First-principles data

Ba2ZnSeO6 (Fm-3m) by PBEsol -> volume of the conventional unit cell (40 atoms) 503.5 Å³